* ScNbSe4 in P4122: r²SCAN+rVV10 unit cell volume 586.3 Å³, number of atoms in the cell 24
* Mo2Y5LaO12 in P1: HSE cell volume 287.8 Å³, number of formula units Z 1
* Ta2Ni3 in I4/mmm: r²SCAN unit-cell volume 135.1 Å³, number of formula units Z 2
* WReS3Se in P3m1: PBE+D3(BJ) unit-cell volume 107.7 Å³, number of atoms in the cell 6
* B2 AlNi in Pm-3m: revTPSS unit cell volume 23.40 Å³, number of formula units Z 1
* PtFeCa2Sr2O8 in Amm2: CHGNet 0.3.0 (machine-learned potential) conventional cell volume 379.6 Å³, number of formula units Z 2
* Pb7Sn3 in C2/m: BEEF-vdW volume of the unit cell (20 atoms) 638.8 Å³, volume per atom 31.94 Å³
* VNi7 in Fm-3m: MACE-MPA-0 (machine-learned potential) cell volume (32 atoms) 356.4 Å³
* TaS2 in R-3m: r²SCAN+rVV10 volume of the conventional unit cell (hexagonal axes) 178.8 Å³, number of atoms in the cell 9
* Be4SeO7 in R3: MACE-MPA-0 (machine-learned potential) unit cell volume (hexagonal axes) 334.4 Å³, number of formula units Z 3, volume per atom 9.290 Å³
* PdMoTe4 in P21/c: mBEEF unit cell volume (12 atoms) 281.1 Å³
* RhPdTe6 in R-3: r²SCAN+rVV10 unit cell volume (hexagonal axes, Z = 3) 603.4 Å³
* Al3Ru2 in I4/mmm: GGA-PBE conventional cell volume 139.1 Å³, number of atoms in the cell 10, volume per atom 13.91 Å³
* ScTl3O3 in P21/m: r²SCAN+rVV10 conventional cell volume (Z = 2) 257.7 Å³
* KMn2SnO6 in Cmcm: GGA-PBE unit cell volume 628.0 Å³, number of atoms in the cell 40
* VF5 in R3c: r²SCAN+rVV10 unit-cell volume (hexagonal axes) 2404 Å³, number of formula units Z 18, volume per atom 22.26 Å³
* BiLiS2 in Amm2: PET-OMat-S (machine-learned potential) volume of the unit cell 182.8 Å³, number of atoms in the cell 8
* SiV2MoO10 in P-4: vdW-DF-C09 unit-cell volume (14 atoms) 163.3 Å³
* delta-MoN in P63mc: HSE12s+SOC cell volume V 155.9 Å³, number of atoms in the cell 16
* Pb2HfNbO6 in P4/mmm: GGA-PBEsol unit cell volume 135.9 Å³, number of formula units Z 1
* GeGaSbS4 in I-4m2: GGA-PBE unit-cell volume (14 atoms) 303.2 Å³
* TaSbO5 in P4/n: GGA-PBEsol cell volume V (14 atoms) 187.8 Å³
* Sr2Pd4ZnPb3 in P-4m2: SevenNet-0 (machine-learned potential) unit-cell volume (10 atoms) 245.4 Å³
* ordered PdIn0.5Al0.5 in P4/mmm: GGA-PBEsol unit cell volume (4 atoms) 62.45 Å³, volume per atom 15.61 Å³
* MoCo2 in Fd-3m: PET-OMat-S (machine-learned potential) cell volume 287.4 Å³, number of atoms in the cell 24
* TaInS4 in P2/c: r²SCAN+rVV10 cell volume V (Z = 2) 255.6 Å³, volume per atom 21.30 Å³
* C12H10N2Te2 in P1: HSE06+D3 cell volume 316.4 Å³, number of formula units Z 1, volume per atom 12.17 Å³
* In3ZrHf2Mg6 in C2/m: r²SCAN+rVV10 cell volume (24 atoms) 502.7 Å³, volume per atom 20.94 Å³
* ZnY2SrO5 in Pnma: r²SCAN unit cell volume (36 atoms) 483.5 Å³
* rhombohedral GeSe: r²SCAN+rVV10 unit cell volume (hexagonal axes) 137.6 Å³, number of formula units Z 3, volume per atom 22.94 Å³
* SiO2 in Ima2: PET-MAD-S 1.6 (machine-learned potential) cell volume 426.2 Å³, number of atoms in the cell 24, volume per atom 17.76 Å³
* Cu2SrS2 in I4/mmm: GGA-PBEsol unit cell volume 171.4 Å³, number of formula units Z 2